First-principles data

tetragonal MoMn2Pt9 (#123)
functional: r2SCAN meta-GGA
calculated band gap in the presence of spin-orbit coupling: 0.00 eV

monoclinic AgCoTe4 (#12)
functional: r2SCAN+rVV10
calculated band gap in the presence of spin-orbit coupling: 0.00 eV

rhombohedral MnPdTe6 (#148)
functional: r2SCAN+rVV10
calculated band gap in the presence of spin-orbit coupling: 0.00 eV

ZrAu9 (C2/m)
functional: r2SCAN meta-GGA
calculated band gap in the presence of spin-orbit coupling: 0.00 eV

Zr6Fe2Pt (Immm)
functional: r2SCAN meta-GGA
calculated band gap in the presence of spin-orbit coupling: 0.00 eV

Hf3TaAl2C2 (P3m1)
functional: r2SCAN meta-GGA
calculated band gap in the presence of spin-orbit coupling: 0.00 eV

orthorhombic MgIrIn (#47)
functional: r2SCAN meta-GGA
calculated band gap in the presence of spin-orbit coupling: 0.00 eV

BaCaInN (Cmcm)
functional: HSE06 hybrid DFT
calculated band gap in the presence of spin-orbit coupling: 0.00 eV

tetragonal Sc2AuZn (#123)
functional: r2SCAN meta-GGA
calculated band gap in the presence of spin-orbit coupling: 0.00 eV

Y3Ir2Si3 (Cmcm)
functional: r2SCAN meta-GGA
calculated band gap in the presence of spin-orbit coupling: 0.00 eV

monoclinic Ti4Ta2In (#12)
functional: r2SCAN meta-GGA
calculated band gap in the presence of spin-orbit coupling: 0.00 eV

monoclinic TlEuMnS3 (#11)
functional: r2SCAN meta-GGA
calculated band gap in the presence of spin-orbit coupling: 0.00 eV